First-principles data

EAM (force field) gives intermetallic ZrTiTa10 (C2/m) a cell volume of 439.5 Å³ and a number of atoms in the cell of 24.
PBEsol predicts that intermetallic MgLaAg2Hg2 (P-3m1) has a cell volume (6 atoms) of 134.3 Å³.
r2SCAN predicts that Ca11Sn(O2)6F12 (P1) has a cell volume of 479.5 Å³, a number of formula units Z of 1 and a volume per atom of 13.32 Å³.
SevenNet-l3i5 (machine-learned potential) predicts that zirconium selenide (Zr5Se4) (I4/m) has a cell volume of 410.0 Å³, a number of formula units Z of 2 and a volume per atom of 22.78 Å³.